DFT results

Calculations on HfSn2 (I4/mcm, No. 140) with HSE yield a DOS within ~0.2 eV of EF of 0.414 states/eV per atom.

Calculations on AlPdSr2 (R3m, No. 160) with rev-vdW-DF2 yield a DOS within ~0.2 eV of EF of 0.812 states/eV per atom and an average electron speed at the Fermi level of 4.045 10⁵ m/s.